{"formula": "monoclinic LaAgSn2Te4", "sg": "P2/m", "xc": "r2SCAN+rVV10", "bulk over shear modulus": 2.42, "longitudinal sound speed [km/s]": 3.38, "transverse sound speed [km/s]": 1.75, "mean sound speed [km/s]": 1.96, "Debye temperature [K]": 184, "minimum lattice thermal conductivity [W/(m K)]": 0.38}
{"formula": "orthorhombic Mn3Al5", "sg": "Cmmm", "xc": "r2SCAN", "remark": "metallic, and in good metals electrons carry most of the heat", "bulk over shear modulus": 1.15, "longitudinal sound speed [km/s]": 6.97, "transverse sound speed [km/s]": 4.42, "mean sound speed [km/s]": 4.87, "Debye temperature [K]": 599, "minimum lattice thermal conductivity [W/(m K)]": 1.5}
{"formula": "orthorhombic LaYAu3", "sg": "Cmcm", "xc": "r2SCAN", "remark": "metallic, and in good metals electrons carry most of the heat", "bulk over shear modulus": 4.40, "longitudinal sound speed [km/s]": 3.12, "transverse sound speed [km/s]": 1.30, "mean sound speed [km/s]": 1.47, "Debye temperature [K]": 151, "minimum lattice thermal conductivity [W/(m K)]": 0.38}
{"formula": "cubic La6CoRuIn2", "sg": "Fm-3m", "xc": "r2SCAN", "remark": "metallic, and in good metals electrons carry most of the heat", "bulk over shear modulus": 2.49, "longitudinal sound speed [km/s]": 3.35, "transverse sound speed [km/s]": 1.71, "mean sound speed [km/s]": 1.92, "Debye temperature [K]": 182, "minimum lattice thermal conductivity [W/(m K)]": 0.38}
{"formula": "tetragonal Sr2MgRh4Ga3", "sg": "P-4m2", "xc": "r2SCAN", "remark": "metallic, and in good metals electrons carry most of the heat", "bulk over shear modulus": 2.66, "longitudinal sound speed [km/s]": 4.54, "transverse sound speed [km/s]": 2.27, "mean sound speed [km/s]": 2.55, "Debye temperature [K]": 283, "minimum lattice thermal conductivity [W/(m K)]": 0.70}
{"formula": "hexagonal LaCo3Cu2", "sg": "P6/mmm", "xc": "r2SCAN", "remark": "metallic, and in good metals electrons carry most of the heat", "bulk over shear modulus": 2.36, "longitudinal sound speed [km/s]": 4.68, "transverse sound speed [km/s]": 2.44, "mean sound speed [km/s]": 2.73, "Debye temperature [K]": 330, "minimum lattice thermal conductivity [W/(m K)]": 0.88}
{"formula": "monoclinic La4Ti5Si4O22", "sg": "C2/m", "xc": "r2SCAN+U", "bulk over shear modulus": 2.15, "longitudinal sound speed [km/s]": 7.19, "transverse sound speed [km/s]": 3.85, "mean sound speed [km/s]": 4.30, "Debye temperature [K]": 556, "minimum lattice thermal conductivity [W/(m K)]": 1.6}
{"formula": "tetragonal TiRu4Al3", "sg": "I4/mmm", "xc": "r2SCAN", "remark": "metallic, and in good metals electrons carry most of the heat", "bulk over shear modulus": 1.97, "longitudinal sound speed [km/s]": 6.78, "transverse sound speed [km/s]": 3.73, "mean sound speed [km/s]": 4.16, "Debye temperature [K]": 519, "minimum lattice thermal conductivity [W/(m K)]": 1.4}
{"formula": "rhombohedral La4ZnIn2", "sg": "R-3m", "xc": "r2SCAN", "remark": "metallic, and in good metals electrons carry most of the heat", "bulk over shear modulus": 2.89, "longitudinal sound speed [km/s]": 3.09, "transverse sound speed [km/s]": 1.51, "mean sound speed [km/s]": 1.69, "Debye temperature [K]": 157, "minimum lattice thermal conductivity [W/(m K)]": 0.33}
{"formula": "tetragonal PbS2 (lead(IV) sulfide)", "sg": "I4/mcm", "xc": "r2SCAN", "bulk over shear modulus": 2.34, "longitudinal sound speed [km/s]": 3.79, "transverse sound speed [km/s]": 1.97, "mean sound speed [km/s]": 2.21, "Debye temperature [K]": 229, "minimum lattice thermal conductivity [W/(m K)]": 0.52}
{"formula": "NdAlH6", "sg": "R-3m", "xc": "r2SCAN", "bulk over shear modulus": 1.38, "longitudinal sound speed [km/s]": 6.05, "transverse sound speed [km/s]": 3.67, "mean sound speed [km/s]": 4.06, "Debye temperature [K]": 576, "minimum lattice thermal conductivity [W/(m K)]": 1.7}
{"formula": "monoclinic Ca8InGa2", "sg": "C2/m", "xc": "r2SCAN", "remark": "metallic, and in good metals electrons carry most of the heat", "bulk over shear modulus": 1.50, "longitudinal sound speed [km/s]": 4.34, "transverse sound speed [km/s]": 2.57, "mean sound speed [km/s]": 2.85, "Debye temperature [K]": 268, "minimum lattice thermal conductivity [W/(m K)]": 0.53}
{"formula": "rhombohedral SrPt6Al12", "sg": "R-3m", "xc": "r2SCAN", "remark": "metallic, and in good metals electrons carry most of the heat", "bulk over shear modulus": 1.81, "longitudinal sound speed [km/s]": 5.14, "transverse sound speed [km/s]": 2.90, "mean sound speed [km/s]": 3.23, "Debye temperature [K]": 372, "minimum lattice thermal conductivity [W/(m K)]": 0.91}
{"formula": "CoPd4Pt", "sg": "C2/m", "xc": "r2SCAN", "remark": "metallic, and in good metals electrons carry most of the heat", "bulk over shear modulus": 2.73, "longitudinal sound speed [km/s]": 4.71, "transverse sound speed [km/s]": 2.34, "mean sound speed [km/s]": 2.62, "Debye temperature [K]": 320, "minimum lattice thermal conductivity [W/(m K)]": 0.88}
{"formula": "tetragonal Ba8Bi4OF2", "sg": "I4/mmm", "xc": "r2SCAN+rVV10", "bulk over shear modulus": 1.73, "longitudinal sound speed [km/s]": 3.25, "transverse sound speed [km/s]": 1.85, "mean sound speed [km/s]": 2.06, "Debye temperature [K]": 188, "minimum lattice thermal conductivity [W/(m K)]": 0.36}
{"formula": "Ca3Ni2PdPt6", "sg": "R-3m", "xc": "r2SCAN", "remark": "metallic, and in good metals electrons carry most of the heat", "bulk over shear modulus": 2.30, "longitudinal sound speed [km/s]": 4.40, "transverse sound speed [km/s]": 2.31, "mean sound speed [km/s]": 2.58, "Debye temperature [K]": 295, "minimum lattice thermal conductivity [W/(m K)]": 0.74}
{"formula": "Hg4CdS5", "sg": "P3m1", "xc": "r2SCAN+rVV10", "bulk over shear modulus": 4.52, "longitudinal sound speed [km/s]": 3.38, "transverse sound speed [km/s]": 1.40, "mean sound speed [km/s]": 1.58, "Debye temperature [K]": 160, "minimum lattice thermal conductivity [W/(m K)]": 0.40}
{"formula": "orthorhombic BaLaAgS3", "sg": "Pnma", "xc": "r2SCAN+rVV10", "bulk over shear modulus": 1.92, "longitudinal sound speed [km/s]": 4.04, "transverse sound speed [km/s]": 2.24, "mean sound speed [km/s]": 2.49, "Debye temperature [K]": 251, "minimum lattice thermal conductivity [W/(m K)]": 0.54}
{"formula": "tetragonal RhAuIn4", "sg": "P4/mmm", "xc": "r2SCAN", "remark": "metallic, and in good metals electrons carry most of the heat", "bulk over shear modulus": 3.27, "longitudinal sound speed [km/s]": 3.67, "transverse sound speed [km/s]": 1.71, "mean sound speed [km/s]": 1.93, "Debye temperature [K]": 204, "minimum lattice thermal conductivity [W/(m K)]": 0.50}
{"formula": "Li4SrP2", "sg": "R-3m", "xc": "r2SCAN", "bulk over shear modulus": 1.16, "longitudinal sound speed [km/s]": 6.35, "transverse sound speed [km/s]": 4.02, "mean sound speed [km/s]": 4.43, "Debye temperature [K]": 505, "minimum lattice thermal conductivity [W/(m K)]": 1.2}
{"formula": "ErCoGa5", "sg": "P4/mmm", "xc": "r2SCAN", "remark": "metallic, and in good metals electrons carry most of the heat", "bulk over shear modulus": 1.59, "longitudinal sound speed [km/s]": 4.72, "transverse sound speed [km/s]": 2.76, "mean sound speed [km/s]": 3.06, "Debye temperature [K]": 357, "minimum lattice thermal conductivity [W/(m K)]": 0.87}
{"formula": "Ca2ScAg2", "sg": "P4/mbm", "xc": "r2SCAN", "remark": "metallic, and in good metals electrons carry most of the heat", "bulk over shear modulus": 2.42, "longitudinal sound speed [km/s]": 4.04, "transverse sound speed [km/s]": 2.08, "mean sound speed [km/s]": 2.33, "Debye temperature [K]": 234, "minimum lattice thermal conductivity [W/(m K)]": 0.52}
{"formula": "Rh2PdZn3", "sg": "Cmmm", "xc": "r2SCAN", "remark": "metallic, and in good metals electrons carry most of the heat", "bulk over shear modulus": 2.44, "longitudinal sound speed [km/s]": 5.22, "transverse sound speed [km/s]": 2.69, "mean sound speed [km/s]": 3.01, "Debye temperature [K]": 377, "minimum lattice thermal conductivity [W/(m K)]": 1.0}
{"formula": "orthorhombic Y2Ru3Ga4", "sg": "Fmmm", "xc": "r2SCAN", "remark": "metallic, and in good metals electrons carry most of the heat", "bulk over shear modulus": 2.98, "longitudinal sound speed [km/s]": 4.58, "transverse sound speed [km/s]": 2.20, "mean sound speed [km/s]": 2.48, "Debye temperature [K]": 282, "minimum lattice thermal conductivity [W/(m K)]": 0.73}
{"formula": "cubic TiRhAs", "sg": "F-43m", "xc": "r2SCAN", "bulk over shear modulus": 2.79, "longitudinal sound speed [km/s]": 5.81, "transverse sound speed [km/s]": 2.86, "mean sound speed [km/s]": 3.21, "Debye temperature [K]": 374, "minimum lattice thermal conductivity [W/(m K)]": 0.98}
{"formula": "rhombohedral Ba3ScIrO6", "sg": "R-3c", "xc": "r2SCAN", "bulk over shear modulus": 2.09, "longitudinal sound speed [km/s]": 5.11, "transverse sound speed [km/s]": 2.76, "mean sound speed [km/s]": 3.08, "Debye temperature [K]": 368, "minimum lattice thermal conductivity [W/(m K)]": 0.95}
{"formula": "tetragonal LaInAs", "sg": "P4/nmm", "xc": "r2SCAN+rVV10", "remark": "metallic, and in good metals electrons carry most of the heat", "bulk over shear modulus": 2.08, "longitudinal sound speed [km/s]": 3.97, "transverse sound speed [km/s]": 2.15, "mean sound speed [km/s]": 2.40, "Debye temperature [K]": 234, "minimum lattice thermal conductivity [W/(m K)]": 0.50}
{"formula": "β-copper pyrophosphate", "xc": "r2SCAN", "bulk over shear modulus": 2.10, "longitudinal sound speed [km/s]": 6.42, "transverse sound speed [km/s]": 3.46, "mean sound speed [km/s]": 3.87, "Debye temperature [K]": 517, "minimum lattice thermal conductivity [W/(m K)]": 1.5}
{"formula": "tetragonal NbCo3Ga2", "sg": "P4/mmm", "xc": "r2SCAN", "remark": "metallic, and in good metals electrons carry most of the heat", "bulk over shear modulus": 1.93, "longitudinal sound speed [km/s]": 5.50, "transverse sound speed [km/s]": 3.05, "mean sound speed [km/s]": 3.39, "Debye temperature [K]": 433, "minimum lattice thermal conductivity [W/(m K)]": 1.2}
{"formula": "tetragonal CaTeO4 (calcium tellurate)", "sg": "I4_1/a", "xc": "r2SCAN", "bulk over shear modulus": 2.10, "longitudinal sound speed [km/s]": 5.39, "transverse sound speed [km/s]": 2.91, "mean sound speed [km/s]": 3.25, "Debye temperature [K]": 409, "minimum lattice thermal conductivity [W/(m K)]": 1.1}
{"formula": "tetragonal InSnO2F", "sg": "P4mm", "xc": "r2SCAN+rVV10", "bulk over shear modulus": 2.58, "longitudinal sound speed [km/s]": 4.08, "transverse sound speed [km/s]": 2.06, "mean sound speed [km/s]": 2.31, "Debye temperature [K]": 278, "minimum lattice thermal conductivity [W/(m K)]": 0.74}
{"formula": "orthorhombic In2SnS4", "sg": "Cmcm", "xc": "r2SCAN", "bulk over shear modulus": 2.28, "longitudinal sound speed [km/s]": 4.51, "transverse sound speed [km/s]": 2.37, "mean sound speed [km/s]": 2.65, "Debye temperature [K]": 281, "minimum lattice thermal conductivity [W/(m K)]": 0.65}